Calculated properties

At the r2SCAN level, H-LaBO3 (space group P21/m) shows a cell volume V of 128.4 Å³ and a number of formula units Z of 2.
According to Stillinger-Weber (force field), Cd₄HgSe₂Te₃ (space group R3m) has a cell volume (hexagonal axes, 30 atoms) of 940.3 Å³.
According to r²SCAN+D4, BaAlGaO4 (space group Cc) has a unit-cell volume (28 atoms) of 424.6 Å³.
At the HSE06 level, LuHf₂In₅ (space group Cmmm) shows a unit cell volume of 363.1 Å³ and a number of atoms in the cell of 16.
At the PBEsol level, Ti₂TaPd (space group P4/mmm) shows a cell volume (4 atoms) of 63.97 Å³.
At the rVV10 level, MnS2 (space group P-3m1) shows a cell volume of 54.10 Å³ and a number of formula units Z of 1.
At the PBEsol level, KNa2Au3SbP (space group R3m) shows a unit-cell volume (hexagonal axes, 24 atoms) of 580.1 Å³.
At the r2SCAN level, K₂SbCl₃F₂ (space group P2₁2₁2₁) shows a unit-cell volume (32 atoms) of 800.3 Å³.
At the r²SCAN+rVV10 level, InSbSe (space group Pm) shows a cell volume (6 atoms) of 200.3 Å³.
According to PBE+D3(BJ), WMoS₂Se₂ (space group P6̄m2) has a unit-cell volume of 111.0 Å³ and a number of formula units Z of 1.
According to r²SCAN+D4, As₃PS₆ (space group P1) has a unit cell volume of 242.1 Å³ and a number of formula units Z of 1.
At the r2SCAN level, SrMg₂BiSb (space group Cmcm) shows a unit cell volume (20 atoms) of 605.3 Å³.
According to r2SCAN, Mg4SnSe2STe2 (space group Pm) has a cell volume (20 atoms) of 470.1 Å³.
At the r2SCAN level, HgP₂ (space group Pna2₁) shows a unit-cell volume of 276.8 Å³ and a number of formula units Z of 4.
According to PBE, Tm₂FeGe₃ (space group Pnma) has a cell volume V (24 atoms) of 453.1 Å³ and a volume per atom of 18.88 Å³.
At the PBE level, Ge₃Si (space group R3m) shows a volume of the unit cell (hexagonal axes, 12 atoms) of 274.0 Å³.
At the PBEsol level, InAl₆N₇ (space group R3m) shows a unit cell volume (hexagonal axes, Z = 3) of 468.1 Å³.
At the MACE-MPA-0 (machine-learned potential) level, CaGa₂AsPO₇ (space group R3) shows a unit-cell volume (hexagonal axes) of 564.3 Å³, a number of atoms in the cell of 36 and a volume per atom of 15.68 Å³.
At the r²SCAN+rVV10 level, HgSbAs (space group R3m) shows a unit cell volume (hexagonal axes, 9 atoms) of 258.5 Å³.
According to HSE06, B2 iron monoaluminide (remark: doubtful) has a volume of the conventional unit cell (Z = 1) of 26.71 Å³.
According to PBEsol, Sc₄Zn₃Al (space group R3̄m) has a volume of the unit cell (hexagonal axes) of 437.3 Å³ and a number of atoms in the cell of 24.
At the MACE-MPA-0+D3(BJ) (machine-learned potential) level, Ge₂SiN₄ (space group P2₁/m) shows a cell volume V of 164.4 Å³ and a number of atoms in the cell of 14.
According to SevenNet-l3i5 (machine-learned potential), SrNbPSe₂ (space group P4/mmm) has a cell volume (5 atoms) of 129.2 Å³.
According to r²SCAN+rVV10, Rh2Al2Bi (space group I4/mmm) has a volume of the conventional unit cell of 334.0 Å³, a number of formula units Z of 4 and a volume per atom of 16.70 Å³.
At the r²SCAN+rVV10 level, Cs₂SbAs₂ (space group Fmmm) shows a volume of the conventional unit cell of 1668 Å³, a number of formula units Z of 8 and a volume per atom of 41.71 Å³.
According to r²SCAN+SOC, BaAuCd₃ (space group I4mm) has a volume of the conventional unit cell (10 atoms) of 269.3 Å³.
At the r2SCAN level, Hf₂WO₄(PO₄)₂ (space group Pbcn) shows a unit-cell volume (68 atoms) of 1057 Å³.
At the r2SCAN level, AgHgPS₃ (space group Cc) shows a unit cell volume of 530.4 Å³ and a number of atoms in the cell of 24.
According to r2SCAN, Mg₄ZnS₅ (space group P2₁) has a unit cell volume (20 atoms) of 439.6 Å³.
At the r2SCAN level, TaIr (space group Pmma) shows a volume of the unit cell (Z = 6) of 190.2 Å³.
At the PBEsol level, NbVO₄ (space group Pmn2₁) shows a unit cell volume (12 atoms) of 141.6 Å³ and a volume per atom of 11.80 Å³.
At the r²SCAN+rVV10 level, CoBrCl (space group Pmm2) shows a volume of the conventional unit cell (3 atoms) of 76.14 Å³.